DFT results

Ba2Y2O5 in P4/mmm by r2SCAN shifted to the HSE06 gap -> onset of direct absorption at 1 per μm 4.47 eV, calculated onset above band gap 0.92 eV, onset of direct absorption at 10 per μm 5.29 eV, direct absorption at 589 nm 0.00 per μm, efficiency of an ideal solar cell 0.5 μm thick by direct absorption 0.0 %
NaSn$_2$As$_3$O$_{12}$ in #167 by r2SCAN shifted to the HSE06 gap -> onset of direct absorption at 1 per μm 5.23 eV, calculated onset above band gap 1.13 eV, onset of direct absorption at 10 per μm 5.87 eV, direct absorption at 589 nm 0.00 per μm, efficiency of an ideal solar cell 0.5 μm thick by direct absorption 0.0 %
C6H15N3O7 in P21 by r2SCAN+rVV10 shifted to the HSE06 gap -> onset of direct absorption at 1 per μm 5.81 eV, calculated onset above band gap 0.09 eV, onset of direct absorption at 10 per μm 7.10 eV, direct absorption at 589 nm 0.00 per μm, efficiency of an ideal solar cell 0.5 μm thick by direct absorption 0.0 %
TiRh$_2$CoO$_6$ in #146 by r2SCAN+U shifted to the HSE06 gap -> onset of direct absorption at 1 per μm 2.89 eV, calculated onset above band gap 0.11 eV, onset of direct absorption at 10 per μm 2.96 eV, direct absorption at 589 nm 0.00 per μm, efficiency of an ideal solar cell 0.5 μm thick by direct absorption 5.6 %
Rb2NaAgBr4 in Imma by r2SCAN+rVV10 shifted to the HSE06 gap -> onset of direct absorption at 1 per μm 4.76 eV, calculated onset above band gap 0.81 eV, onset of direct absorption at 10 per μm 5.63 eV, direct absorption at 589 nm 0.00 per μm, efficiency of an ideal solar cell 0.5 μm thick by direct absorption 0.0 %
BiGd$_3$O$_4$I$_4$ in #38 by r2SCAN+rVV10 shifted to the HSE06 gap -> onset of direct absorption at 1 per μm 4.04 eV, calculated onset above band gap 0.13 eV, onset of direct absorption at 10 per μm 4.25 eV, direct absorption at 589 nm 0.00 per μm, efficiency of an ideal solar cell 0.5 μm thick by direct absorption 0.0 %
UMg$_2$Li$_3$S$_6$ in #12 by r2SCAN shifted to the HSE06 gap -> onset of direct absorption at 1 per μm 3.42 eV, calculated onset above band gap 0.60 eV, onset of direct absorption at 10 per μm 3.60 eV, direct absorption at 589 nm 0.00 per μm, efficiency of an ideal solar cell 0.5 μm thick by direct absorption 3.1 %
C30H28B2N2O4 in P-1 by r2SCAN+rVV10 shifted to the HSE06 gap -> onset of direct absorption at 1 per μm 3.38 eV, calculated onset above band gap 0.02 eV, onset of direct absorption at 10 per μm 3.41 eV, direct absorption at 589 nm 0.00 per μm, efficiency of an ideal solar cell 0.5 μm thick by direct absorption 1.8 %
W$_2$Bi$_3$SbO$_{12}$ in #1 by r2SCAN shifted to the HSE06 gap -> onset of direct absorption at 1 per μm 3.66 eV, calculated onset above band gap 0.86 eV, onset of direct absorption at 10 per μm 4.01 eV, direct absorption at 589 nm 0.00 per μm, efficiency of an ideal solar cell 0.5 μm thick by direct absorption 1.2 %
POF in P21 by r2SCAN+rVV10 shifted to the HSE06 gap -> onset of direct absorption at 1 per μm 5.22 eV, calculated onset above band gap 0.02 eV, onset of direct absorption at 10 per μm 5.25 eV, direct absorption at 589 nm 0.00 per μm, efficiency of an ideal solar cell 0.5 μm thick by direct absorption 0.0 %
CuZn$_2$P$_2$O$_8$ in #2 by r2SCAN shifted to the HSE06 gap -> onset of direct absorption at 1 per μm 4.06 eV, calculated onset above band gap 0.04 eV, onset of direct absorption at 10 per μm 4.63 eV, direct absorption at 589 nm 0.00 per μm, efficiency of an ideal solar cell 0.5 μm thick by direct absorption 0.0 %
Li4FeVTe2O12 in P1 by r2SCAN+U shifted to the HSE06 gap -> onset of direct absorption at 1 per μm 2.92 eV, calculated onset above band gap 0.19 eV, onset of direct absorption at 10 per μm 3.38 eV, direct absorption at 589 nm 0.00 per μm, efficiency of an ideal solar cell 0.5 μm thick by direct absorption 5.5 %